Computed values

crystal	symmetry	method	remark	result
Ba5As2OTe	P4/mmm, No. 123	MACE-MPA-0 (machine-learned potential)	-	unit cell volume 331.8 Å³; number of formula units Z 1
Cd4Zn2Se3Te3	Cm, No. 8	Stillinger-Weber (force field)	-	unit cell volume (24 atoms) 693.2 Å³
SrCaSn3O8	Cm, No. 8	r²SCAN+D3(BJ)-ATM	-	unit cell volume (Z = 2) 371.4 Å³; volume per atom 14.29 Å³
C2SF6	P21/m, No. 11	r²SCAN+D4	-	unit cell volume 242.8 Å³; number of atoms in the cell 18; volume per atom 13.49 Å³
Sr3CaCo2O6	Cm, No. 8	PBE+U	-	unit cell volume 350.2 Å³; number of atoms in the cell 24; volume per atom 14.59 Å³
Ta3VS10	P-4, No. 81	DFT (PBE)	doubtful: it relaxed to a cell whose proportions differ from the given one's by over 8%	unit cell volume 342.0 Å³; number of formula units Z 1
Ge2Sb2Te2Se3	C2/m, No. 12	vdW-DF3-opt2	-	unit cell volume (36 atoms) 987.1 Å³; volume per atom 27.42 Å³
Sc4Au6LiCu	I4mm	DFT (r2SCAN)	-	unit cell volume 426.5 Å³; number of formula units Z 2; volume per atom 17.77 Å³
HfZrSi3Ge	Cm, No. 8	DFT (r2SCAN)	-	unit cell volume (24 atoms) 404.2 Å³; volume per atom 16.84 Å³
SrGdMnGeO6	P21	r²SCAN+U	-	unit cell volume (Z = 2) 228.6 Å³
Pd3NiZn2	Cmmm, No. 65	DFT (r2SCAN)	doubtful	unit cell volume (Z = 4) 325.1 Å³
Co2B	Pnma	DFT (r2SCAN)	-	unit cell volume (Z = 4) 104.2 Å³; volume per atom 8.680 Å³